r2SCAN+rVV10 run on melt-quenched amorphous Si64N36 (density 2.281 g/cm³) (remark: a learned potential made the glass) finished: pressure (p) = -5.0 GPa
r2SCAN+rVV10 run on melt-quenched amorphous C95Si5 (density 3.284 g/cm³) (remark: a learned potential made the glass) finished: pressure (p) = 7.4 GPa
r2SCAN+rVV10 run on melt-quenched amorphous Si73H27 (density 1.958 g/cm³) (remark: a learned potential made the glass) finished: pressure (p) = 1.1 GPa
r2SCAN+rVV10 run on amorphous C64Si36 at 2.861 g/cm³ (remark: a learned potential made the glass) finished: pressure (p) = 0.6 GPa
r2SCAN+rVV10 run on melt-quenched amorphous B47N41C7H5 (density 2.951 g/cm³) (remark: a learned potential made the glass) finished: pressure (p) = 7.9 GPa